Computed values

compound	space group	system	method	remark	total magnetic moment per atom [Bohr magnetons per atom]
RuInGa2	P-42_1m	-	r2SCAN+rVV10	-	0.00
KVCl4	I-4	-	r2SCAN+U+rVV10	-	0.33
LiV3O3F7	P1	-	r2SCAN+U	the magnetic order is undecided	0.00
Hf2(CN2)F6	P4/mbm	-	DFT-r2SCAN	-	0.00
AgCuF4	C2/c	-	r2SCAN+U	-	0.00
C14H26NiO6	P-1	-	HISS	-	0.04
CaIrMnSi2	I-4m2	-	HSE03	-	0.67
Ag2CrO2	P-3m1	-	r2SCAN+U	-	0.57
Fe5BSi2	I4/mcm	-	DFT-PBEsol	-	0.96
Mn23C6	Fm-3m	external pressure of 1.5 GPa	BEEF-vdW	doubtful: the cells may be in different spin or electronic states, so their differences needn't come from the stated change	0.43
Ta4Se2S5	R3	-	r2SCAN+rVV10	-	0.00
Sn2SiO6	P4_2/mnm	-	r2SCAN+rVV10	-	0.00
delafossite YCuO2	R-3m	-	DFT-r2SCAN	-	0.00
PuGe	Pnma	-	DFT-PBEsol	-	2.90
FrMnMo2O8	C2/m	-	r2SCAN+U	-	0.00
CrAu6Ga	Fmmm	-	DFT-r2SCAN	-	0.00
Ti5VPd4	P4/mmm	-	DFT-r2SCAN	-	0.11
Fe3ZnGe2	P6/mmm	-	DFT-PBEsol	-	0.79
Na2CeUS4	P2/m	-	DFT-r2SCAN	-	0.50
SrMgCo2Ge2	P-3m1	-	DFT-r2SCAN	-	0.00
Zr2Co5AlB2	P4/mbm	-	DFT-r2SCAN	-	0.16
CuCo2Sn2	Pmma	-0.8% (100) biaxial strain	DFT-PBEsol	-	0.10
RbCuHF6	P1	-	DFT-r2SCAN	-	0.00
Zr3AlC3	P63/mmc	-	DFT-r2SCAN	-	0.00
Sc3CrO6	R-3	-	r2SCAN+U	-	0.30
CuGaCr4Se8	F-43m	-	DFT-r2SCAN	-	0.86
MoCr2Pd9	P4/mmm	-	DFT-r2SCAN	-	0.00
Co4GeB	Pnma	-	DFT-r2SCAN	-	0.00
Y2(CO3)3	Amm2	-	DFT-r2SCAN	-	0.00
NiSeO4	C2/c	-	r2SCAN+U	-	0.00
Cr2O3	R-3c	-	DFT-PBEsol	in its own antiferromagnetic order	0.00
Fe2GaAl	I4/mmm	-	DFT-r2SCAN	-	0.00